First-principles data

AlN (space group Fm-3m), at 3 GPa
functional: PW91
static dielectric constant ε0: 18.8
measured: AlN (P63mc) at ambient pressure: static permittivity 8.9

AlBN₂ (space group R3m), under 2.5 GPa pressure
functional: PBEsol
static dielectric constant ε0: 9.9